Simulation summary

KGe3As3 (space group Pnma, #62) by r²SCAN+rVV10 → K-projected ⟨ω_ph⟩ 100 cm-1, Ge-projected ⟨ω_ph⟩ 173 cm-1, As-projected ⟨ω_ph⟩ 164 cm-1
Pb2O3 (lead sesquioxide) (space group R-3, #148) by r²SCAN+rVV10 → Pb-projected ⟨ω_ph⟩ 109 cm-1, O-projected ⟨ω_ph⟩ 352 cm-1
MgCd7Te8 (space group F-43m, #216) by r²SCAN+rVV10 → Mg-projected ⟨ω_ph⟩ 227 cm-1, Cd-projected ⟨ω_ph⟩ 95 cm-1, Te-projected ⟨ω_ph⟩ 106 cm-1
GaCr3VTe8 (space group R3m, #160) by r²SCAN+rVV10 → Ga-projected ⟨ω_ph⟩ 160 cm-1, Cr-projected ⟨ω_ph⟩ 194 cm-1, V-projected ⟨ω_ph⟩ 168 cm-1, Te-projected ⟨ω_ph⟩ 108 cm-1
TlYbS2 (space group R-3m) by r2SCAN → ⟨ω_ph⟩ 136 cm-1, Debye temperature from the mean lattice vibrational frequency 262 K, widest gap in the phonon density of states 39 cm-1, E_ZPE 25.4 meV/atom, constant-volume specific heat capacity at 298 K 0.216 J/g·K
Sr2AgF8 (space group Immm, #71) by r2SCAN → Ag-projected ⟨ω_ph⟩ 202 cm-1, Sr-projected ⟨ω_ph⟩ 126 cm-1, F-projected ⟨ω_ph⟩ 266 cm-1
Sr2CaS3 (space group P-3m1, #164) by r²SCAN+rVV10 → Sr-projected ⟨ω_ph⟩ 126 cm-1, Ca-projected ⟨ω_ph⟩ 178 cm-1, S-projected ⟨ω_ph⟩ 209 cm-1
RbCuC2 (space group P4/mmm, #123) by r2SCAN → Rb-projected ⟨ω_ph⟩ 65 cm-1, Cu-projected ⟨ω_ph⟩ 165 cm-1, C-projected ⟨ω_ph⟩ 630 cm-1